Simulation summary

Within r2SCAN+SOC, CaRhZn (No. 74) is found to have a formation energy from the elements of -0.5 eV per atom.
Within r2SCAN+rVV10, CdF2·2H2O (I-4m2) is found to have a formation energy from the elements of -1.5 eV per atom.
ordered Ba$_{0.5}$Ca$_{0.5}$Te (No. 123) was studied in vdW-DF-C09, where its formation energy from the elements equals -1.8 eV per atom.
IrBiO$_4$ (No. 15) was studied in GGA-PBEsol, where its formation energy from the elements equals -1.0 eV per atom.
Within BEEF-vdW, RhInSn (Ima2) is found to have a formation energy from the elements of -0.3 eV per atom.
PdNi2Al3 (P4/mmm) was studied in r2SCAN-L (remark: doubtful: it includes the strain energy of another functional's geometry), where its formation energy from the elements equals -0.7 eV per atom.
C$_8$H$_8$BrNOTe (No. 15) was studied in r2SCAN+rVV10, where its formation energy from the elements equals -0.1 eV per atom.
BaPd$_2$Al$_5$ (No. 71) was studied in r²SCAN, where its formation energy from the elements equals -0.6 eV per atom.
HfZr7C4As (R3m) was studied in HSE, where its formation energy from the elements equals -0.9 eV per atom.
Within r2SCAN+rVV10, HoBr$_2$F (No. 194) is found to have a formation energy from the elements of -3.0 eV per atom.
Ru2TiSi (Fm-3m) was studied in r²SCAN, where its formation energy from the elements equals -1.0 eV per atom.
Within r²SCAN, Sr$_2$AlIrS$_5$ (No. 62) is found to have a formation energy from the elements of -1.6 eV per atom.
YLuVAsO8 (I-4m2) was studied in r2SCAN+D3(BJ)-ATM, where its formation energy from the elements equals -3.0 eV per atom.
La$_4$AuPTe$_2$ (No. 10) was studied in r2SCAN+rVV10, where its formation energy from the elements equals -1.6 eV per atom.
Within r²SCAN, Ba$_5$Ga$_2$Al$_3$Pb (No. 187) is found to have a formation energy from the elements of -0.5 eV per atom.
Pt$_5$Zn (No. 123) was studied in PET-OMat-S (machine-learned potential), where its formation energy from the elements equals -0.2 eV per atom.
Ta$_2$NbW$_3$ (No. 166) was studied in GGA-PBEsol, where its formation energy from the elements equals 0.1 eV per atom.
Within PET-OMAD-S (machine-learned potential), Ta$_2$MoSi$_5$C$_8$ (No. 160) is found to have a formation energy from the elements of 0.0 eV per atom.
In the lab, TaSi2 (P6422) shows a formation enthalpy of -27.9 kcal/mol, or -0.403 eV/atom (298 K). C40 TaSi2 (P6422) was studied in r²SCAN, where its formation energy from the elements equals -0.5 eV per atom.
NaCu2VO4 (I-42m) was studied in r2SCAN+U+rVV10, where its formation energy from the elements equals -1.7 eV per atom.
Within r²SCAN, TaW$_2$Si$_6$ (No. 21) is found to have a formation energy from the elements of -0.3 eV per atom.
Sn3As4 (I-42m) (no spin) was studied in r2SCAN+rVV10, where its formation energy from the elements equals -0.1 eV per atom.
Within r²SCAN, La4PAsBiSb (P2/m) is found to have a formation energy from the elements of -1.6 eV per atom.
Within r2SCAN+U, K$_3$Mg$_2$VF$_9$ (No. 164) is found to have a formation energy from the elements of -3.4 eV per atom.